Pb2ZrSnO6 (Pmm2) was studied in r²SCAN, where its unit cell volume (Z = 1) equals 141.8 Å³. Within SevenNet-l3i5 (machine-learned potential), orthorhombic MnGeSb₂O₈ (Cmmm) (remark: not the ground state) is found to have a unit cell volume (24 atoms) of 279.2 Å³. Within HSE12s, trigonal LiRhS₂ (P-3m1) is found to have a unit-cell volume of 62.03 Å³ and a number of atoms in the cell of 4. Within r²SCAN, cubic mercuric sulfate (F-43m) is found to have a cell volume (Z = 4) of 599.5 Å³.